Computed values

According to r2SCAN with HSE06 band edges, interstitial O in Na8Ga2O7 (P21/c) has a 0–0 transition energy for hole capture starting from charge state -1 of 2.61 eV and a classical nonradiative hole-trapping barrier (defect charge -1 before capture) of 0.01 eV.
According to HSE06, Na2MgPuCl8 (#10) has a calculated E_g (direct) of 2.07 eV.
At the r2SCAN with HSE06 band edges level, O on F's site in orthorhombic BaF2 (Pnma) (site 4c at 0.36 0.25 0.43) shows a (2+/1+) thermodynamic transition level above the valence band edge of 1.22 eV, a (2+/1+) thermodynamic transition level below the conduction band edge of 7.90 eV, a (1+/0) thermodynamic transition level above the valence band edge of 1.88 eV, a (1+/0) thermodynamic transition level below the conduction band edge of 7.24 eV, a (0/1-) thermodynamic transition level above the valence band edge of 4.17 eV and a (0/1-) thermodynamic transition level below the conduction band edge of 4.95 eV.
According to r2SCAN, BiCu2O2(PO4) (#62) has a root-mean-square displacement of Bi along one axis at 298 K of 0.082 Å, a root-mean-square displacement of Cu along one axis at 298 K of 0.082 Å, a root-mean-square displacement of P along one axis at 298 K of 0.070 Å and a root-mean-square displacement of O along one axis at 298 K of 0.095 Å.
At the r2SCAN level, PdPtP (#62) shows an average Pd Bader charge of 0.07 e, an average Pt Bader charge of -0.28 e and an average P Bader charge of 0.21 e.
According to r2SCAN+rVV10, Cs3La3PuTe8 (#166) has an electric field gradient V_zz at Cs of -7.96 ×10²¹ V/m², an EFG asymmetry parameter η at the Cs site of 0.33, an abs(C_Q) for Cs of 0.660 MHz, a highest zero-field quadrupole resonance frequency of the Cs nuclei of 0.140 MHz, an electric field gradient V_zz at La of 3.07 ×10²¹ V/m² and an EFG asymmetry parameter η at the La site of 0.19.
At the M08-SO level, pyrochlore Bi2Sn2O7 (under uniaxial strain of +1% in the [110] direction) shows an onset of the high-absorption region (α ≥ 10/μm) of 7.128 eV, a power reflection coefficient at 589 nm of 11.36 %, a n at 589 nm of 2.017, an extinction coefficient at 589 nm of 0.000, a n at 193 nm of 2.524 and an extinction coefficient at 193 nm of 0.000.
According to RPBE, α-BeH2 (Ibam) has a bulk modulus of 18 GPa.
According to r2SCAN+rVV10, K4ZnCl6 (#167) has an in-plane electron effective mass m*_ab of 0.54 m₀ and an electron effective mass along c of 0.51 m₀.
According to sX-LDA, SrMg2Ir4Si4 (I-42m) (-3% uniaxial strain along [100]) has a calculated bandgap of 0.0 eV.
According to r2SCAN with HSE06 band edges, a Ga vacancy defect in ordered AgGa0.5Al0.5O2 (#164) (remark: further charges may be stable) has an unpaired-electron count n_unp at a net charge of +1 of 0.00, an unpaired-electron count n_unp at a net charge of -2 of 1 and an unpaired-electron count n_unp at a net charge of -3 of 0.00.
According to r2SCAN+rVV10, SbAs (#12) has a shortest As–As bond length of 2.45 Å and a nearest-neighbour bond length d(Sb–As) of 2.69 Å.